Simulation summary

Calculations on Al<sub>2</sub>MnSe<sub>3</sub>S (P1) with r²SCAN shifted to the HSE06 gap yield an onset of direct absorption at 1 per μm of 3.59 eV, a computed onset above band gap of 0.10 eV, an onset of direct absorption at 10 per μm of 4.02 eV, a direct absorption at 589 nm of 0.00 per μm and an efficiency of an ideal solar cell 0.5 μm thick by direct absorption of 0.9 %.